First-principles data

Task: estimate the DFT (r2SCAN) result for Y$_2$GaSbO$_7$ in Imma, No. 74.
Answer: ∂E$_g$/∂p 37.8 meV/GPa, calculated V(dE_g/dV) -7.25 eV, calculated change in the smallest direct energy gap per unit volumetric strain -7.25 eV and bulk modulus B 192 GPa

Task: estimate the hybrid DFT (HSE06) result for Ba6Zn7F26 in C2/m.
Answer: calculated electronic band gap 6.98 eV

Task: estimate the hybrid DFT (HSE06) result for a (010)-oriented surface of Ba$_2$BiAlS$_5$ in Cmc2$_1$, No. 36 (S termination above S, from the bulk band edges).
Answer: valence band maximum below the vacuum level 6.64 eV

Q: What does DFT (r2SCAN) give for Co$_\text{Ni}^{0}$ (site 3 of 3) in Fe$_2$CoNi$_5$ in Pbam, No. 55 (vs. pure elements, 32 atoms/cell)?
A: The energy of formation is 0.12 eV.

Task: estimate the r2SCAN shifted to the HSE06 gap result for AgPd(BF$_4$)F$_2$ in P1, No. 1.
Answer: refractive index for 589 nm light polarised at an angle of 26° to the a-axis 1.61, principal refractive index at 589 nm (axis inclined 42° to c) 1.69 and refractive index n at 46° from [010] (λ = 589 nm) 1.91

Task: estimate the DFT (r2SCAN) result for Co$_4$PdPt$_5$ in P4/mmm, No. 123.
Answer: formation enthalpy -0.14 eV atom⁻¹

Q: What does DFT (r2SCAN) give for ScNi3B2 in Imma?
A: The elastic constant C$_{11}$ is 454 GPa, the elastic constant C$_{12}$ is 97.4 GPa, the elastic constant C$_{13}$ is 142 GPa, the elastic constant C$_{22}$ is 383 GPa, the elastic constant C$_{23}$ is 146 GPa and the elastic constant C$_{33}$ is 377 GPa.

Q: What does DFT (PBEsol) give for LuOF in R-3m (on the lattice of TbOF) (remark: doubtful)?
A: The hole eff. mass (directional harmonic avg.) is 3.841 mₑ.

Task: estimate the r2SCAN+rVV10 result for AgSn$_2$Bi in Cmcm, No. 63.
Answer: elastic constant C$_{11}$ 82.7 GPa, elastic constant C$_{12}$ 48.5 GPa, elastic constant C$_{13}$ 46.3 GPa, elastic constant C$_{22}$ 90.6 GPa, elastic constant C$_{23}$ 54.9 GPa and elastic constant C$_{33}$ 80.3 GPa

Q: What does r2SCAN+rVV10 give for HgCdTe2 in Pmn21?
A: The mercury phonon band centre is 58 1/cm, the cadmium phonon band centre is 94 1/cm and the tellurium phonon band centre is 107 1/cm.

Task: estimate the DFT (r2SCAN) result for Rb$_4$PdO$_4$ in C2/m, No. 12.
Answer: formation enthalpy -1.10 eV atom⁻¹

Task: estimate the r2SCAN+U result for Mn$_2$NbV$_3$O$_{12}$ in C2/m, No. 12.
Answer: Nb-site V$_{zz}$ 6.18 ×10²¹ V/m², EFG asymmetry parameter η at the Nb site 0.14, Nb quadrupolar coupling constant C$_Q$ (absolute value) 47.8 MHz and Nb NQR frequency ν$_{NQR}$ (highest line) 7.95 MHz

Q: What does DFT (r2SCAN) give for CaMgPd2 in P4/mmm?
A: The formation enthalpy is -0.65 eV atom⁻¹.

Q: What does DFT (r2SCAN) give for a (001)-oriented surface of Ca$_2$Ir$_2$In in Immm, No. 71 (Ca termination above Ir$_2$In)?
A: The workfunction is 2.03 eV.

Task: estimate the DFT (r2SCAN) result for CoNi in Pmmn, No. 59.
Answer: Ni quadrupolar coupling constant C$_Q$ (absolute value) 1.87 MHz and Ni NQR frequency ν$_{NQR}$ (highest line) 0.948 MHz

Q: What does DFT (r2SCAN) give for CaLa$_2$Pd$_9$ in R$\bar{3}$m, No. 166?
A: The imaginary dielectric function ε$_2$ (interband only) at 3 eV is 14 and the imaginary dielectric function ε$_2$ (interband only) at 5 eV is 7.2.

Task: estimate the r2SCAN with HSE06 band edges result for Mo$_\text{i}$ in t-ZrO$_2$ (under the most favorable growth conditions for the defect) (remark: further charges may be stable).
Answer: formation energy in the +6 charge state with the Fermi level at the valence band maximum -13.13 eV, formation energy in the +5 charge state with the Fermi level at the valence band maximum -10.98 eV, formation energy in the +4 charge state with the Fermi level at the valence band maximum -8.40 eV, formation energy in the +3 charge state with the Fermi level at the valence band maximum -6.00 eV and formation energy in the +2 charge state with the Fermi level at the valence band maximum -3.35 eV

Q: What does r2SCAN+rVV10 and r2SCAN give for BaHfSeS$_2$ in P4/mmm, No. 123?
A: The wavenumber of the most intense infrared band is 333 1/cm, the integrated intensity of the strongest infrared absorption band is 2260 km/mol, the total infrared intensity is 4901 km/mol and the highest polar LO phonon frequency is 421 1/cm.

Task: estimate the DFT (r2SCAN) result for CsCl-type AuCd.
Answer: reflectivity for light of wavelength 450 nm 84 %, reflectivity for light of wavelength 550 nm 83 %, reflectivity for light of wavelength 633 nm 77 % and reflectivity for light of wavelength 650 nm 76 %

Q: What does DFT (r2SCAN) give for Rb$_3$Li$_2$MgF$_9$ in P$\bar{3}$m1, No. 164?
A: The formation enthalpy is -2.76 eV atom⁻¹.

Task: estimate the DFT (r2SCAN) result for ScAgGa in P$\bar{6}$m2, No. 187 (remark: metallic, and in good metals electrons carry most of the heat).
Answer: Pugh's ductility index (B/G) 1.86, compressional wave velocity 4.87 km s⁻¹, S-wave velocity V$_S$ 2.72 km s⁻¹, average elastic wave velocity v$_m$ 3.03 km s⁻¹, Debye temp. 342 K and κ$_{min}$ 0.82 W/m-K

Q: What does r2SCAN+rVV10 give for Sr$_4$NTe$_2$ in I4/mmm, No. 139?
A: The formation enthalpy is -1.39 eV atom⁻¹.

Task: estimate the DFT (r2SCAN) result for Cu$_2$PbSeTe$_2$ in Cmc2$_1$, No. 36.
Answer: formation enthalpy -0.18 eV atom⁻¹

Task: estimate the DFT (r2SCAN) result for a vacancy of C next to a vacancy of C in 4H-SiC in P63mc.
Answer: (+4/+3) defect level above the top of the valence band -0.08 eV, (+3/+2) defect level above the top of the valence band 0.11 eV, (+2/+1) defect level above the top of the valence band 0.84 eV, (+1/0) defect level above the top of the valence band 1.29 eV, (0/-1) defect level above the top of the valence band 1.93 eV and (-1/-2) defect level above the top of the valence band 2.41 eV

Q: What does r2SCAN+rVV10 give for Ba$_4$PdPtCl$_2$ in P2/m, No. 10?
A: The DOS(E$_F$) (with SOC) is 0.64 per eV per atom.

Task: estimate the DFT (r2SCAN) result for La$_2$Ag$_3$Al in Fmmm, No. 69 (applied [001]–[010] shear of +6.75%).
Answer: mean distance to the closest neighbouring atom 2.854 Å, shortest Ag–neighbor distance in the first coordination shell 2.612 Å and longest Ag–neighbour distance in the first coordination sphere 2.905 Å

Q: What does DFT (r2SCAN) give for ZrAgSn2 in P4/nmm?
A: The ħω_p,a is 4.4 eV and the Drude plasma energy ħω_p in the c direction is 3.4 eV.

Q: What does r2SCAN+U shifted to the HSE06 gap give for orthorhombic lanthanum chromite (LaCrO3) in Imma?
A: The refractive index along the a axis at 589 nm is 2.21, the refractive index at 589 nm for light polarized along b is 2.20 and the refractive index for 589 nm light polarised parallel to the c-axis is 2.24.

Task: estimate the vdW-DF2 result for Ba$_2$LuBiO$_6$ in Fm$\bar{3}$m, No. 225.
Answer: average volume per atom 16.9 A^3/atom

Task: estimate the DFT (r2SCAN) result for CaMgMn$_2$O$_4$ in Pmn2$_1$, No. 31.
Answer: net magnetization 0.00 μ_B/atom

Q: What does hybrid DFT (HSE06) give for a neutral Cu vacancy (site 5 of 7) in Cu14ZnSn in Amm2 (48-atom cell)?
A: The near-Fermi-level density of states (DOS, window half-width ≈ 0.4 eV) is 0.233 states/eV per atom.

Q: What does DFT (r2SCAN) give for Hf$_5$FeZn$_4$ in P4/mmm, No. 123?
A: The net magnetization is 0.035 T and the degree of spin polarisation at the Fermi energy is 2 %.